- cesium selenate (Cs2SeO4) (Pnma): HSE06 total magnetic moment 0.00 μB per formula unit
- rhombohedral Sn2K2O3: r2SCAN+rVV10 total magnetic moment 0.00 μB per formula unit
- Fe3Co3Mg2C2 (P4mm): r²SCAN (remark: another spin order may be lower) total magnetic moment 9.22 μB per formula unit
- MnCr4Nb5 (P4/mmm): r²SCAN total magnetic moment 2.92 μB per formula unit
- ScMnF6 (C2/c): r2SCAN+U total magnetic moment 4.0 μB per formula unit
- MnIr (P4/mmm): PBEsol (remark: doubtful; other calculations of this phase find no net moment) total magnetic moment 1.03 μB per formula unit
- Ag3RuO4 (P4122): r²SCAN total magnetic moment 0.00 μB per formula unit
- Al2SbAs (I-42d): HSE06+D3 total magnetic moment 0.00 μB per formula unit